Computed values

## BaCu2Si2N [#69]
HSE results
volume: 16.7 Å³/atom

## Mn2GeO4 [#62]
r2SCAN+U and HSE06 results
highest polar longitudinal frequency: 818 cm-1